{"compound": "lead manganese niobium oxide (Pb2MnNbO6)", "space_group": "P1, #1", "system": "double counting: following, kelvin: 600", "method": "PBEsol+DMFT at 600 K", "smaller of the magnetic-ion shares of the valence and conduction band edge states in DMFT, taken as 0 when no gap exists or a wide band sets it [%]": 56}
{"compound": "intermetallic UTc2Sn", "space_group": "Fm-3m, #225", "method": "r2SCAN", "largest atomic magnetic moment [Bohr magnetons]": 1.44, "magnetisation μ_0M [T]": 0.00, "unsigned degree of spin polarisation at E_F [%]": 0.0, "min(E_non-FM) − E_FM [meV per magnetic atom]": -35.8}
{"compound": "K3Mn2AuO4", "space_group": "P4/mmm", "method": "r2SCAN", "total magnetic moment per atom [μ_B/atom]": 0.0}
{"compound": "calcium gallium germanide (CaGaGe)", "space_group": "P6_3/mmc, #194", "method": "r2SCAN", "enthalpy of formation [eV per atom]": -0.6}
{"compound": "vanadium tin sulfide (VSnS4)", "space_group": "C2/m, #12", "system": "two-dimensional crystal, 1 layer", "method": "LDA", "energy of cleavage [J/m²]": 0.3}
{"compound": "K3Ba3AsP2", "space_group": "P-62m, #189", "method": "r2SCAN, of the electrons alone, at long wavelengths", "refraction index": 2.661, "birefringence": 0.033}
{"compound": "barium lutetium protactinium oxide (Ba2LuPaO6)", "space_group": "Fm-3m, #225", "method": "PBE", "mean atomic volume [Å³/atom]": 17}
{"compound": "blue gold (AuIn2)", "system": "+3% biaxial strain in the (111) plane", "method": "RPBE", "frequency of the lowest Γ-point optical mode (negative values denote imaginary frequencies) [cm-1]": 91.31}
{"compound": "intermetallic BaRhBi3", "space_group": "I4mm, #107", "method": "PBE", "D_calc [g/cm^3]": 9.31, "decomposition energy ΔE_d (compound minus competing phases) [meV per atom]": 39, "cohesive energy [eV per atom]": 3.48, "DOS at E_F [per eV per atom]": 0.83}
{"compound": "HfSiO", "space_group": "P4/nmm, #129", "method": "PET-OMAD-S (machine-learned potential)", "remark": "without LO-TO splitting", "highest-frequency Γ mode without LO–TO splitting [cm-1]": 534}
{"compound": "lithium bismuth oxide (Li11BiO7)", "space_group": "C2/c, #15", "method": "r2SCAN, averaged at 300 K", "average hole effective mass [m_0]": 6.01}
{"compound": "hafnium titanium niobium nitride (HfTiNbN3)", "space_group": "I4mm, #107", "method": "PET-MAD-S 1.6 (machine-learned potential)", "remark": "without LO-TO splitting", "highest-frequency Γ mode without LO–TO splitting [cm-1]": 584}
{"compound": "rubidium bismuth sulfide (RbBiS2)", "space_group": "R-3m, #166", "method": "a thermal average over PBEsol's bands (fitted to HSE06's, with spin-orbit coupling)", "conductivity effective mass of holes from the HSE06 band structure [m_0]": 1.342}
{"compound": "ilmenite KSbO3", "system": "(0001) surface, atoms: as cut", "method": "DD-RSH-CAM, with the vacuum from r2SCAN+rVV10", "surface IP (DD-RSH-CAM) [eV]": 5.83, "surface DD-RSH-CAM electron affinity [eV]": -0.67}
{"compound": "TiMoH4", "space_group": "P4/mmm", "method": "phonons alone in PBEsol, at 300 K", "electron mean free path at 300 K [nm]": 4.6}
{"compound": "cristobalite-type BPO4", "space_group": "I-4", "system": "+3% biaxial strain in the (100) plane", "method": "PBE", "hole effective mass (harmonic mean over directions) [m_0]": 3.891}
{"compound": "fluorite-type SrCl2", "space_group": "Fm-3m", "lab value": "density 3.052 g/cm³ (cubic, 298 K), cohesive energy 295.2 kcal/mol", "method": "r2SCAN+rVV10", "D_calc [g/cm^3]": 3.14, "decomposition energy ΔE_d (compound minus competing phases) [meV per atom]": 9, "cohesive energy [eV per atom]": 4.45}
{"compound": "marcasite FeS2", "space_group": "Pnnm, #58", "system": "at 15 GPa", "method": "PBEsol", "calculated band gap [eV]": 1.0}
{"compound": "potassium cobalt telluride (KCo2Te2)", "space_group": "I4/mmm, #139", "method": "r2SCAN", "remark": "the magnetic order is undecided", "largest atomic magnetic moment [Bohr magnetons]": 2.08, "magnetisation μ_0M [T]": 0.00, "unsigned degree of spin polarisation at E_F [%]": 0.0, "min(E_non-FM) − E_FM [meV per magnetic atom]": -0.6}
{"compound": "Sr2CrCl6", "space_group": "P-1", "method": "r2SCAN+rVV10", "largest atomic magnetic moment [Bohr magnetons]": 3.37, "magnetisation μ_0M [T]": 0.00, "min(E_non-FM) − E_FM [meV per magnetic atom]": -1.3}
{"compound": "cesium manganese nitride (CsMn2N2)", "space_group": "I4/mmm, #139", "method": "r2SCAN", "mean atomic volume [Å³/atom]": 17}
{"compound": "samarium niobium oxide (Sm3NbO7)", "space_group": "Amm2, #38", "method": "r2SCAN", "D_calc [g/cm^3]": 7.09, "decomposition energy ΔE_d (compound minus competing phases) [meV per atom]": 7}
{"compound": "GaSe (dopant: Zn, doping density: 10^17.5/cm³, growth: 700 °C at anion share 1)", "method": "VASP (PBEsol)", "remark": "in holes, at the solubility limit", "log10 of the doping limit in cm⁻³": 17.69}
{"compound": "lanthanum iridium silicide (LaIr2Si2)", "space_group": "I4/mmm, #139", "system": "(001) surface, another cut", "method": "r2SCAN", "work function φ [eV]": 2.3}
{"compound": "BaSrAl8", "space_group": "Cmmm", "method": "PBEsol", "v_t (polycrystal) [km/s]": 2.927, "elastic-constant Debye temperature T_D [K]": 344.8}
{"compound": "niobium tungsten carbide (NbWC)", "space_group": "P4/nmm, #129", "method": "r2SCAN+SOC", "mean atomic volume [Å³/atom]": 13}
{"compound": "sodium lithium antimonide (Na2LiSb)", "space_group": "P6_3/mmc, #194", "method": "r2SCAN", "total magnetic moment per atom [μ_B/atom]": 0.0}
{"compound": "ordered W0.5Mo0.5B2", "space_group": "P-6m2, #187", "method": "r2SCAN", "D_calc [g/cm^3]": 9.79, "cohesive energy [eV per atom]": 6.79, "DOS at E_F [per eV per atom]": 0.24}
{"compound": "Ra2ZnP2", "space_group": "Ibam", "method": "r2SCAN+rVV10", "mean atomic volume [Å³/atom]": 30}
{"compound": "niobium ruthenium silicide (NbRuSi)", "space_group": "F-43m, #216", "system": "on the lattice of VRuSi", "method": "LDA+SOC", "mean density of states in a window of roughly ±0.2 eV centred on E_F [states/eV per atom]": 1.041, "mean carrier speed at the Fermi energy [10⁵ m/s]": 3.619}
{"compound": "SrEr2Mg5", "space_group": "P4/mmm", "method": "r2SCAN", "D_calc [g/cm^3]": 4.06, "DOS at E_F [per eV per atom]": 0.72}
{"compound": "PtSeI", "space_group": "P4_2/mmc, #131", "method": "r2SCAN+rVV10", "enthalpy of formation [eV per atom]": -0.3}